Formula, Symmetry, Method, Result
Ba2PNbO6, P4/mmm, PBE, conventional cell volume (10 atoms) 139.4 Å³
SrNiAs2, Cmcm, MACE-MPA-0 (machine-learned potential), conventional cell volume 325.2 Å³; number of formula units Z 4